DFT results

Calculations on cubic cesium strontium chloride with PBEsol+D3 yield a unit cell volume (5 atoms) of 173.0 Å³.
Calculations on monoclinic SrZn3 (space group C2/m) with r2SCAN+rVV10 yield a unit-cell volume of 476.6 Å³ and a number of formula units Z of 6.